Computed values

tetragonal PbTiO3 (210) covered by cation-ordered rock-salt Li3NbO4 (100) by r2SCAN+rVV10 with HSE06 band edges → ΔEv (film relative to the substrate) -1.72 eV, ΔEc (film relative to the substrate) 0.91 eV
R-3 CrGeTe3(0001) on Fm-3m Cs2PtCl6(111) by r2SCAN+rVV10 with HSE06 band edges → ΔEv (film relative to the substrate) 2.28 eV